First-principles data

FeMn2Zn [No. 123]
functional: DFT (PBEsol)
lowest optical phonon at the zone centre (negative if imaginary): 173.8 cm⁻¹

Co7NiTi4 [No. 10], at 5 GPa
functional: EAM (force field)
lowest optical phonon at the zone centre (negative if imaginary): 68.53 cm⁻¹